Calculated properties

* Zr2CrSrN4 (Cmcm): r2SCAN per-atom electron population of the occupied Cr(3d) states 4.5, mean energy of the filled chromium 3d states measured from the Fermi level -3.69 eV, per-atom electron population of the occupied Zr(4d) states 2.3, mean energy of the filled zirconium 4d states measured from the Fermi level -4.01 eV, per-atom electron population of the occupied N(2p) states 4.2, mean energy of the filled nitrogen 2p states measured from the Fermi level -4.62 eV
* InPt6Sc12 (Im-3): r2SCAN per-atom electron population of the occupied In(5p) states 3.2, mean energy of the filled indium 5p states measured from the Fermi level -1.83 eV
* ZnCa2 (I4/mcm): r2SCAN per-atom electron population of the occupied Zn(3d) states 10, mean energy of the filled zinc 3d states measured from the Fermi level -7.25 eV
* PtBa4SeBr2 (P2/m): r²SCAN+rVV10 per-atom electron population of the occupied Br(4p) states 5.8, mean energy of the filled bromine 4p states measured from the Fermi level -5.91 eV
* InCu2Se3 (Cc): r2SCAN per-atom electron population of the occupied Cu(3d) states 9.7, mean energy of the filled copper 3d states measured from the Fermi level -2.17 eV, per-atom electron population of the occupied In(5s) states 1.1, mean energy of the filled indium 5s states measured from the Fermi level -6.27 eV, per-atom electron population of the occupied In(5p) states 1.6, per-atom electron population of the occupied Se(4p) states 4.7
* Ni7Zr3P4 (C2/m): r2SCAN per-atom electron population of the occupied Zr(4d) states 3.2, mean energy of the filled zirconium 4d states measured from the Fermi level -3.31 eV, per-atom electron population of the occupied Ni(3d) states 8.8, mean energy of the filled nickel 3d states measured from the Fermi level -2.43 eV, per-atom electron population of the occupied P(3p) states 3.9, mean energy of the filled phosphorus 3p states measured from the Fermi level -5.32 eV
* GaInAg6 (P4/mmm): r2SCAN per-atom electron population of the occupied Ag(4d) states 9.8, mean energy of the filled silver 4d states measured from the Fermi level -5.10 eV, per-atom electron population of the occupied In(5s) states 1.4, mean energy of the filled indium 5s states measured from the Fermi level -5.99 eV, per-atom electron population of the occupied In(5p) states 2.5, mean energy of the filled indium 5p states measured from the Fermi level -3.41 eV
* ZnCdMg6O8 (P4/mmm): r2SCAN per-atom electron population of the occupied Cd(4d) states 9.9, centre of gravity of the occupied Cd 4d states with respect to the top of the valence band -7.42 eV, per-atom electron population of the occupied Zn(3d) states 9.9, centre of gravity of the occupied Zn 3d states with respect to the top of the valence band -5.98 eV, per-atom electron population of the occupied O(2p) states 5.5, centre of gravity of the occupied O 2p states with respect to the top of the valence band -3.56 eV
* SnAlAu4 (C2/m): r2SCAN per-atom electron population of the occupied Au(5d) states 9.7, mean energy of the filled gold 5d states measured from the Fermi level -4.91 eV, per-atom electron population of the occupied Al(3p) states 2.3, mean energy of the filled aluminum 3p states measured from the Fermi level -4.32 eV, per-atom electron population of the occupied Sn(5s) states 1.7, mean energy of the filled tin 5s states measured from the Fermi level -7.09 eV
* BiSb2Te3 (P-3m1): r²SCAN+rVV10 per-atom electron population of the occupied Bi(6s) states 2.0, mean energy of the filled bismuth 6s states measured from the Fermi level -11.55 eV, per-atom electron population of the occupied Bi(6p) states 2.7, per-atom electron population of the occupied Sb(5s) states 1.9, mean energy of the filled antimony 5s states measured from the Fermi level -9.39 eV, per-atom electron population of the occupied Sb(5p) states 2.9
* TlNaCs2Sb2 (Ibam): r²SCAN+rVV10 per-atom electron population of the occupied Cs(5p) states 5.9, centre of gravity of the occupied Cs 5p states with respect to the top of the valence band -9.64 eV, per-atom electron population of the occupied Tl(6s) states 1.4, centre of gravity of the occupied Tl 6s states with respect to the top of the valence band -6.31 eV, per-atom electron population of the occupied Tl(6p) states 1.8, per-atom electron population of the occupied Sb(5s) states 1.7
* GaSnMoO6 (P42nm): r²SCAN+U per-atom electron population of the occupied Ga(4s) states 0.5, centre of gravity of the occupied Ga 4s states with respect to the top of the valence band -6.26 eV, per-atom electron population of the occupied Ga(4p) states 0.7, centre of gravity of the occupied Ga 4p states with respect to the top of the valence band -4.32 eV, per-atom electron population of the occupied Sn(5s) states 0.6, centre of gravity of the occupied Sn 5s states with respect to the top of the valence band -6.84 eV
* PtLaCa2O6 (P2_1/c): r2SCAN per-atom electron population of the occupied La(5d) states 1.3, mean energy of the filled lanthanum 5d states measured from the Fermi level -3.03 eV, per-atom electron population of the occupied La(4f) states 0.3, mean energy of the filled lanthanum 4f states measured from the Fermi level -1.89 eV, per-atom electron population of the occupied Pt(5d) states 7.3, mean energy of the filled platinum 5d states measured from the Fermi level -4.26 eV
* Pb3BaO4 (P-62c): r2SCAN per-atom electron population of the occupied O(2p) states 5.0, centre of gravity of the occupied O 2p states with respect to the top of the valence band -1.92 eV
* TaBa2S4 (I4/mmm): r²SCAN+rVV10 per-atom electron population of the occupied Ba(5p) states 6.0, mean energy of the filled barium 5p states measured from the Fermi level -13.65 eV, per-atom electron population of the occupied Ta(5d) states 3.8, per-atom electron population of the occupied S(3p) states 5.0, mean energy of the filled sulfur 3p states measured from the Fermi level -3.66 eV
* InK2CsBr6 (R3): r²SCAN+rVV10 per-atom electron population of the occupied In(5p) states 1.5, per-atom electron population of the occupied Br(4p) states 5.6, centre of gravity of the occupied Br 4p states with respect to the top of the valence band -0.80 eV